Calculated properties

- PdSn2 (space group I41/acd): LAK unit-cell volume (Z = 16) 1128 Å³
- MoCoRh5Al (space group Pmmm): DFT (r2SCAN) unit-cell volume 107.1 Å³, number of formula units Z 1